Calculations on PtBeSi (Pnma) with DFT (r2SCAN) yield a L* value of 75, a CIE a* of -2, a yellowness (b*) of 2 and a C* of 3.
Calculations on L12 UIn3 with DFT (r2SCAN) yield a L* value of 85, a CIE a* of -1, a yellowness (b*) of 3 and a C* of 3.